{"compound": "Tl2MgSeSTe2", "space_group": "P1, triclinic", "method": "r2SCAN", "remark": "without LO-TO splitting", "highest phonon wavenumber at q = 0 (without LO–TO splitting) [cm-1]": 318}